{"compound": "PtRbH2Cl8", "space_group": "P-1", "method": "r2SCAN+rVV10", "spin contribution to the total magnetic moment with SOC [μB per formula unit]": 0.98}
{"compound": "Ca6SiBi2", "space_group": "P-62m", "method": "r2SCAN+rVV10", "spin contribution to the total magnetic moment with SOC [μB per formula unit]": 2.02}